DFT results

| Crystal | Symmetry | Case | Method | Remark | Result |
|---|---|---|---|---|---|
| DyBi2O4Cl | P4/mmm | electrons | HSE06 | - | Seebeck coefficient at 300 K (doping 1e+18 per cm³) -336 μV/K; Seebeck coefficient at 300 K (doping 1e+19 per cm³) -153 μV/K; Seebeck coefficient at 300 K (doping 1e+20 per cm³) -43 μV/K |
| cubic TaIr3(110) on top of rhombohedral LaAlO3(10-14) | - | - | r2SCAN+rVV10 with HSE06 band edges | this method failed a lab check: a barrier's change between two metals on one substrate | electron barrier 1.58 eV; hole barrier 3.67 eV |
| IrSiTe | P21/c, monoclinic | 193Ir Mössbauer resonance | r2SCAN | - | isomer shift against Ir metal (Ir) -0.07 mm/s |
| Cs2KRhH6 | Fm-3m, cubic | - | HSE06 | - | lowest optical phonon at the zone centre (negative if imaginary) 67.10 cm⁻¹ |
| V3CrMn4 | P4/mmm | - | r2SCAN | - | site moments (Cr) -2.97 μB |
| Sr2Pd4Sb3As | P-4m2 | - | r2SCAN | - | width of hyperbolic range 0.00 eV; mean interband ε2 from 800 to 2500 nm 39 |
| Tl2Cu3(AsF6)F6 | R-3m, rhombohedral | - | r2SCAN+U+rVV10 | - | volume 16 Å³ per atom |
| TlC3H2S | P-1 | - | r2SCAN | - | elastic constant (C44) 8.8 GPa; elastic constant (C55) 3.9 GPa; elastic constant (C66) 9.1 GPa; elastic constant (C14) -1.8 GPa; elastic constant (C15) -0.5 GPa; elastic constant (C16) 0.3 GPa |
| In3Ga2Te5 | C2/m, monoclinic | - | r2SCAN+SOC | doubtful: it includes the strain energy of another functional's geometry | formation energy -0.3 eV per atom |
| Zr3HfCN3 | P4/mmm | - | MS2 | - | density of states within about 0.2 eV of the Fermi level 0.287 states/eV per atom |
| Mg2Pt2Zn | Immm, orthorhombic | - | r2SCAN | - | shear modulus 45.3 GPa; Young's modulus 120 GPa; Poisson ratio 0.33; density 9.84 g/cm³; hydrostatic bulk modulus 108 GPa; universal anisotropy index 0.91 |
| Ba3Mg2Cu2P4 | P-3m1, trigonal | - | HSE06 + SOC | - | undoped conductivity over relaxation time (a, 600 K) 0.013 ×10¹⁸ per Ω m s; undoped conductivity over relaxation time (a, 900 K) 0.22 ×10¹⁸ per Ω m s |
| Ba3As2P4O16 | C2/c, monoclinic | N_O defect, site 8f at 0.16 0.43 0.34, in the growth that favours it most | r2SCAN with HSE06 band edges | - | formation energy with Fermi level at valence band top (charge +1) 1.86 eV; formation energy with Fermi level at valence band top (charge 0) 3.32 eV; formation energy with Fermi level at valence band top (charge -1) 5.15 eV |
| SiGe | P-4m2 | +0.5% biaxial strain in the (100) plane | HSE06 | - | onset of strong absorption (10 per μm) 2.735 eV; reflectance at 589 nm 34.34 %; refractive index at 589 nm 3.831; extinction coefficient at 589 nm 0.028; refractive index at 193 nm 1.114; extinction coefficient at 193 nm 2.966 |
| Tl4HgPu3O12 | C2/m, monoclinic | - | r2SCAN+U | - | mean Bader charge (Tl) 0.80 e; mean Bader charge (Hg) 1.08 e; mean Bader charge (Pu) 2.69 e; mean Bader charge (O) -1.03 e |
| MgPb2Br5Cl | Cm, monoclinic | - | PET-OMat-S (machine-learned potential) | - | lowest optical phonon at the zone centre (negative if imaginary) 20.80 cm⁻¹ |
| Li2O (lithium oxide) | Fm-3m, cubic | +2.25% shear strain between [001] and [110] | HSE06 | - | calculated smallest direct gap 7.130 eV |
| In2SnTe | I-42d, tetragonal | temperature: 300 | Boltzmann equation in the hybrid HSE06 | - | mean width of the phonons, as a share of their frequency, at 300 K by the Boltzmann equation in HSE06 1.84 %; share of the lattice thermal conductivity that is tunnelling between modes at 300 K by the Boltzmann equation in HSE06 2.37 % |
| Cu4AlS4 | I-42m, tetragonal | - | r2SCAN | - | shear modulus 31.7 GPa; Young's modulus 83.8 GPa; Poisson ratio 0.32; density 4.45 g/cm³; hydrostatic bulk modulus 79.5 GPa; universal anisotropy index 0.53 |
| SrPd4Ga2Al | R-3m, rhombohedral | - | r2SCAN | - | unscreened plasma energy of free electrons 5.72 eV; least unscreened plasma energy over polarisations 3.85 eV; lowest plasmon 12.03 eV; plasmonic quality −ε1/ε2 at 633 nm 0.99; sunlight absorbed by an opaque piece 30 %; daylight through a 10 nm film 44 % |
| Ca4Ag2Zn | R-3m | - | r2SCAN | - | unscreened plasma energy of free electrons 3.49 eV; least unscreened plasma energy over polarisations 3.43 eV; lowest plasmon 10.22 eV; plasmonic quality −ε1/ε2 at 633 nm 2.0; sunlight absorbed by an opaque piece 30 %; daylight through a 10 nm film 61 % |
| MnNi2Zn2 | C2/m, monoclinic | - | r2SCAN | - | width of hyperbolic range 0.00 eV; mean interband ε2 from 800 to 2500 nm 19 |
| Gd10Si8O3 | P6/mmm, hexagonal | - | r2SCAN | - | electrons per atom (filled shells, Gd 5d) 2.0; band centre from the Fermi level (filled shells, Gd 5d) -2.86 eV; electrons per atom (filled shells, Gd 4f) 7.1; band centre from the Fermi level (filled shells, Gd 4f) -5.48 eV; electrons per atom (filled shells, Si 3p) 3.0; band centre from the Fermi level (filled shells, Si 3p) -2.85 eV |
| Na2Cm2Ti3O10 | I4/mmm, tetragonal | - | r2SCAN shifted to the HSE06 gap | - | refractive index at 589 nm (across c) 2.19; refractive index at 589 nm (along c) 2.22 |